* YHf2N3 (P-3m1), dilute Pd solute: DFT-r2SCAN solution enthalpy ΔH_sol of palladium 1.65 eV, dissolution energy of palladium at saturation 2.29 eV, misfit volume of Pd 0.7 Å^3